{"compound": "PtSbSr", "space_group": "P6₃/mmc, #194", "method": "DFT-r2SCAN", "cell volume [Å³]": 163.1, "number of atoms in the cell": 6}
{"compound": "Pt₂S₁₀SnV₂", "space_group": "Cm, #8", "method": "rVV10", "cell volume (30 atoms) [Å³]": 593.7, "volume per atom [Å³]": 19.79}
{"compound": "GaHf₆Sn", "space_group": "P6̄m2, #187", "method": "DFT-PBE", "cell volume (8 atoms) [Å³]": 168.2}
{"compound": "GeHfO₈SiZr", "space_group": "I4̄, #82", "method": "DFT-r2SCAN", "cell volume [Å³]": 242.4, "number of atoms in the cell": 24}